Simulation summary

Q: What does PET-OMat-S (machine-learned potential) give for CrPt5 in Cmmm, no. 65?
A: The unit cell volume is 180.8 Å³ and the number of formula units Z is 2.

Q: What does r²SCAN give for CdMg2O3 in Immm, no. 71?
A: The unit cell volume (12 atoms) is 128.4 Å³.

Q: What does r²SCAN give for O8SnZr3 in P-1, no. 2?
A: The unit cell volume (24 atoms) is 284.4 Å³.

Q: What does CHGNet 0.3.0+D3(BJ) (machine-learned potential) give for hexagonal La2O3?
A: The unit cell volume (Z = 1) is 81.53 Å³ and the volume per atom is 16.31 Å³.

Task: estimate the PET-OMat-S+D3(BJ) (machine-learned potential) result for SeTe2 in C2, no. 5.
Answer: unit cell volume (6 atoms) 175.1 Å³ and volume per atom 29.18 Å³

Q: What does r²SCAN+rVV10 give for BiCa2I in R-3m, no. 166?
A: The unit cell volume (hexagonal axes, 12 atoms) is 421.2 Å³.

Task: estimate the rev-vdW-DF2 result for Au2SbTe in Amm2, no. 38 (remark: doubtful: it relaxed to a cell whose proportions differ from the given one's by over 8%).
Answer: unit cell volume (8 atoms) 196.1 Å³ and volume per atom 24.52 Å³

Task: estimate the r²SCAN result for Li2MgZnF6 in R3.
Answer: unit cell volume (hexagonal axes) 301.2 Å³, number of formula units Z 3 and volume per atom 10.04 Å³

Task: estimate the r²SCAN result for Nb2RhPt in P4/mmm.
Answer: unit cell volume (Z = 1) 63.52 Å³ and volume per atom 15.88 Å³

Task: estimate the r²SCAN+rVV10 result for Cl6MgNaY in P-31c, no. 163.
Answer: unit cell volume 450.2 Å³ and number of formula units Z 2

Q: What does r²SCAN+D3(BJ) give for F6GaSb in R-3, no. 148?
A: The unit cell volume (hexagonal axes, Z = 3) is 325.5 Å³.

Q: What does LDA give for Mg3Se2Te in P3m1, no. 156?
A: The unit cell volume (Z = 1) is 169.0 Å³.

Q: What does r²SCAN+U give for Ba4FeO12Re2 in C2/m, no. 12?
A: The unit cell volume is 527.8 Å³ and the number of formula units Z is 2.

Task: estimate the PBEsol result for ordered In0.8Ga0.2P in R-3m, no. 166.
Answer: unit cell volume (hexagonal axes) 586.2 Å³ and number of atoms in the cell 30

Task: estimate the HSE06 result for AlK3P2 in Ibam, no. 72.
Answer: unit cell volume 698.0 Å³ and number of formula units Z 4

Task: estimate the HSE06 result for K4Ag2Au2SeS3 in Imm2.
Answer: unit cell volume 627.9 Å³, number of formula units Z 2 and volume per atom 26.16 Å³